We ran HSE06+D3 on tetragonal Hg₃CdS₄ [No. 121] and found that its cell volume V (16 atoms) is 397.1 Å³.
We ran DFT-r2SCAN on monoclinic KGdCuO₃ [No. 12] and found that its conventional cell volume (Z = 4) is 344.9 Å³.
When cubic HfS₂ [No. 227] is calculated with rVV10, the unit cell volume is 1116 Å³, the number of formula units Z is 16 and the volume per atom is 23.24 Å³.
When monoclinic AsSCl [No. 11] is calculated with rVV10, the cell volume is 142.1 Å³ and the number of atoms in the cell is 6.
When hexagonal ZnGeN₂ [No. 187] is calculated with PBE+D3(BJ), the volume of the conventional unit cell is 51.71 Å³ and the number of atoms in the cell is 4.
We ran DFT-PBEsol on tetragonal Fe₂Ni₄MgHgN₂ [No. 139] and found that its unit-cell volume is 220.2 Å³, its number of atoms in the cell is 20 and its volume per atom is 11.01 Å³.
We ran r²SCAN+D4 on WSeS [P-3m1] and found that its unit-cell volume (Z = 2) is 116.9 Å³.
When cubic PdSe [No. 216] is calculated with PET-OMAD-S (machine-learned potential), the unit cell volume (8 atoms) is 175.1 Å³.
We ran r²SCAN+rVV10 on tetragonal PbZrO₃ [No. 87] and found that its unit cell volume (Z = 8) is 672.7 Å³.
We ran DFT-PBEsol on cubic K₃RbNa₄Se₄ [No. 215] and found that its volume of the unit cell is 387.9 Å³ and its number of atoms in the cell is 12.
When tetragonal CdTe [No. 136] is calculated with DFT-PBEsol, the volume of the unit cell (8 atoms) is 290.2 Å³.
When K4I3Cl [Pm-3m] is calculated with PBE+D3(BJ), the unit-cell volume is 325.9 Å³, the number of formula units Z is 1 and the volume per atom is 40.73 Å³.
We ran r²SCAN+SOC on HfPd6Cd [P4/mmm] and found that its cell volume is 126.9 Å³, its number of formula units Z is 1 and its volume per atom is 15.86 Å³.
We ran DFT-HSE06 on trigonal Hf₃AsN₃ [No. 162] and found that its unit cell volume (Z = 2) is 222.7 Å³ and its volume per atom is 15.91 Å³.
We ran PET-OMat-S (machine-learned potential) on tetragonal Pb₃SnSe₂Te₂ [No. 99] and found that its volume of the unit cell (8 atoms) is 260.7 Å³.
When tetragonal Ti₂PtCo [No. 123] is calculated with DFT-PBEsol, the unit cell volume (4 atoms) is 56.18 Å³.
When monoclinic KO₂Cl [No. 15] is calculated with DFT-r2SCAN, the conventional cell volume (Z = 4) is 313.7 Å³.
When monoclinic Ni₂TaTe₃ [No. 11] is calculated with r²SCAN+rVV10, the unit cell volume is 273.2 Å³ and the number of formula units Z is 2.
When Zn2GeSiAs4 [I-42m] is calculated with r²SCAN+rVV10, the volume of the conventional unit cell (16 atoms) is 347.7 Å³.
When monoclinic OsGe₂ [No. 12] is calculated with PET-OMat (a learned potential that was trained on PBE), at its own relaxed structure and not DFT's, the cell volume V (Z = 4) is 192.1 Å³.
We ran DFT-r2SCAN on PdCuAu5 [Cmmm] and found that its unit cell volume (Z = 2) is 248.8 Å³.
We ran rev-vdW-DF2 on trigonal VSnHfSe₆ [No. 156] and found that its unit cell volume is 213.5 Å³ and its number of formula units Z is 1.
We ran r²SCAN+U+rVV10 on RbVMoF6 [Pmmm] and found that its conventional cell volume is 142.2 Å³ and its number of atoms in the cell is 9.
We ran PET-OMAD-S+D3(BJ) (machine-learned potential) on monoclinic CdSbCl [No. 11] (remark: doubtful: this method may have relaxed the cell to another structure than the given one) and found that its unit cell volume is 163.7 Å³, its number of atoms in the cell is 6 and its volume per atom is 27.28 Å³.